Q: What does HSE06 give for the orthorhombic LiAuS(111) surface [Fddd] (top layer a half layer of Au, then Li, from the bulk band edges)?
A: The conduction band minimum below the vacuum level is 3.34 eV.

Q: What does PBEsol give for monoclinic Ba$_{2}$CN$_{2}$I$_{2}$ [C2/m]?
A: The calculated band gap is 3.53 eV.